Formula, Space group, Method, Result
TiTa2C2, #15, "r2SCAN+DMFT at 600 K with a fixed double counting, paramagnetic", energy gap from paramagnetic DMFT 0.0 eV; DMFT mass enhancement 1/Z 1.05; Sommerfeld coefficient γ per formula unit from DMFT 6.2 mJ/(mol K²); instantaneous on-site magnetic moment m_inst (DMFT) 1.522 μB
PdAsS, #198, "PBEsol+DMFT at 600 K with a fixed double counting, paramagnetic", energy gap from paramagnetic DMFT 0.0 eV; DMFT mass enhancement 1/Z 1.06; Sommerfeld coefficient γ per formula unit from DMFT 3.6 mJ/(mol K²); largest instantaneous local magnetic moment along one axis from DMFT 0.88 μB; largest persistent on-site moment along one axis in the paramagnetic DMFT solution 0.10 μB